DFT results

Ti2HfN2 (space group Immm) by r²SCAN → unit cell volume 123.0 Å³, number of formula units Z 2, volume per atom 12.30 Å³
BiPO4 (space group I4_1/amd) by r²SCAN → unit cell volume (24 atoms) 313.2 Å³, volume per atom 13.05 Å³